First-principles data

zinc blende NaCl by PET-OMat-S+D3(BJ) (machine-learned potential) → unit cell volume (Z = 4) 231.8 Å³
rhombohedral RbIn(CO3)2 (space group R-3) by DFT-r2SCAN → unit cell volume (hexagonal axes) 423.6 Å³, number of atoms in the cell 30
KNaSe (space group F-43m) by SevenNet-0 (machine-learned potential) → unit cell volume 399.4 Å³, number of atoms in the cell 12
tetragonal VCr2Mn3 (space group P4/mmm) by SevenNet-l3i5 (machine-learned potential) → unit cell volume 71.01 Å³, number of atoms in the cell 6
rhombohedral FeF4 (space group R-3) by r2SCAN+U → unit cell volume (hexagonal axes) 675.0 Å³, number of formula units Z 9, volume per atom 15.00 Å³
HfSnO4 (space group I41/amd) by PET-MAD-S 1.6 (machine-learned potential) → unit cell volume (24 atoms) 311.4 Å³, volume per atom 12.97 Å³
rhombohedral Mg2AlC (space group R-3m) by DFT-r2SCAN → unit cell volume (hexagonal axes, Z = 6) 388.1 Å³
monoclinic Na2CaSnTe4 (space group P2/m) by r2SCAN+rVV10 → unit cell volume 247.3 Å³, number of atoms in the cell 8
MgZr2Ir3 (space group P4/mmm) by DFT-HSE06 → unit cell volume (6 atoms) 101.1 Å³, volume per atom 16.84 Å³
rhombohedral Y2SiTe (space group R-3m) by DFT-r2SCAN → unit cell volume (hexagonal axes) 331.1 Å³, number of atoms in the cell 12
tetragonal Rh5AgIn4 (space group P4/mmm) by PET-MAD-S 1.6 (machine-learned potential) → unit cell volume 163.3 Å³, number of atoms in the cell 10
cubic ZrFe4Pt (space group F-43m) by DFT-r2SCAN → unit cell volume (24 atoms) 331.7 Å³, volume per atom 13.82 Å³
MgZn3In4As4Se4 (space group R3m) by SOGGA → unit cell volume (hexagonal axes, 48 atoms) 1233 Å³, volume per atom 25.68 Å³
orthorhombic CdZn3S3Se (space group Amm2) by PET-MAD-S 1.6 (machine-learned potential) → unit cell volume 347.9 Å³, number of formula units Z 2
tetragonal Ta6W4CuRh (space group I4/mmm) by DFT-PBEsol → unit cell volume 388.1 Å³, number of formula units Z 2, volume per atom 16.17 Å³
trigonal WReOs2B2 (space group P3m1) by DFT-r2SCAN → unit cell volume (Z = 1) 71.82 Å³